Ta2ZnAl in Amm2, +2% biaxial strain in the (001) plane; r²SCAN; longest distance from Ta to its first shell of neighbours: 3.067 Å; strain normal to the (001) plane: -1.542 %